{"compound": "TiSi5C6", "space_group": "P3m1", "method": "DFT-PBE", "volume of the conventional unit cell (12 atoms) [Å³]": 131.2, "volume per atom [Å³]": 10.93}
{"compound": "MgCdSe2", "space_group": "R3m", "method": "vdW-DF-C09", "unit cell volume (hexagonal axes) [Å³]": 326.9, "number of formula units Z": 3}
{"compound": "Ca2AuGa3", "space_group": "Cm", "method": "SG4", "cell volume V (12 atoms) [Å³]": 248.0, "volume per atom [Å³]": 20.67}
{"compound": "RbKMgSnTe4", "space_group": "I222", "method": "DFT-HSE06", "volume of the conventional unit cell [Å³]": 579.5, "number of formula units Z": 2}
{"compound": "GdCuO3", "space_group": "Pnma", "method": "MACE-MPA-0 (machine-learned potential)", "cell volume (Z = 4) [Å³]": 243.8, "volume per atom [Å³]": 12.19}
{"compound": "Mg2Cd3S4Se", "space_group": "R3m", "method": "SevenNet-0 (machine-learned potential)", "unit cell volume (hexagonal axes, 30 atoms) [Å³]": 771.5}
{"compound": "Ti5CrSi2", "space_group": "P-4m2", "method": "DFT-r2SCAN", "unit cell volume [Å³]": 117.4, "number of formula units Z": 1}
{"compound": "Ca2LaNbO6", "space_group": "I4/m", "method": "DFT-r2SCAN", "unit-cell volume (Z = 2) [Å³]": 289.7}
{"compound": "W", "method": "RPBE", "conventional cell volume [Å³]": 32.81, "number of atoms in the cell": 2}
{"compound": "Si2Te3S", "space_group": "C2", "method": "SevenNet-l3i5 (machine-learned potential)", "unit cell volume [Å³]": 393.2, "number of atoms in the cell": 12}
{"compound": "In3BP4", "space_group": "Amm2", "method": "DFT-r2SCAN", "cell volume V (Z = 2) [Å³]": 350.8, "volume per atom [Å³]": 21.92}
{"compound": "MgBi2ZrO6", "space_group": "R-3", "method": "DFT-r2SCAN", "cell volume V (hexagonal axes) [Å³]": 410.8, "number of formula units Z": 3}
{"compound": "In3NP2", "space_group": "Cmc2_1", "method": "DFT-PBEsol", "volume of the unit cell (Z = 4) [Å³]": 518.8, "volume per atom [Å³]": 21.62}
{"compound": "Na3Ca4(PO4)3(TeO3)", "space_group": "P6_3", "method": "r²SCAN+rVV10", "conventional cell volume (Z = 2) [Å³]": 674.4, "volume per atom [Å³]": 12.97}
{"compound": "LiAg2Cl3", "space_group": "Cmcm", "method": "revTPSS", "unit cell volume (24 atoms) [Å³]": 477.6, "volume per atom [Å³]": 19.90}
{"compound": "La4Ga4SeS", "space_group": "C2/m", "method": "DFT-HSE06", "conventional cell volume [Å³]": 503.2, "number of atoms in the cell": 20}
{"compound": "C5H8S3", "space_group": "C2/c", "method": "rVV10", "conventional cell volume (Z = 4) [Å³]": 738.8}
{"compound": "SmIn6Sb", "space_group": "Cmcm", "method": "DFT-r2SCAN", "unit cell volume (Z = 4) [Å³]": 873.0}
{"compound": "Mg3HgSe4", "space_group": "Cmmm", "method": "vdW-DF3-opt2", "cell volume V [Å³]": 345.8, "number of formula units Z": 2, "volume per atom [Å³]": 21.61}
{"compound": "In2GeTe", "space_group": "I-42d", "method": "DFT-r2SCAN", "unit cell volume [Å³]": 523.7, "number of formula units Z": 4}
{"compound": "Pd5Te", "space_group": "P6_322", "method": "DFT-PBEsol", "unit cell volume (Z = 2) [Å³]": 186.5}
{"compound": "In2NBi", "space_group": "P4/nmm", "method": "DFT-PBEsol", "cell volume V (Z = 2) [Å³]": 172.0}
{"compound": "Ga4O3", "space_group": "Pbca", "method": "DFT-r2SCAN", "volume of the conventional unit cell (Z = 8) [Å³]": 842.2, "volume per atom [Å³]": 15.04}
{"compound": "Mg4Ir2SnSi", "space_group": "P-6m2", "method": "DFT-r2SCAN", "unit-cell volume (8 atoms) [Å³]": 143.8}